{"formula": "Hf2NbAl", "sg": "Cmcm", "case": "-3% uniaxial strain along [001]", "xc": "r²SCAN", "first-shell Hf bond distance (max.) [Å]": 3.358, "average lateral strain [%]": 0.978}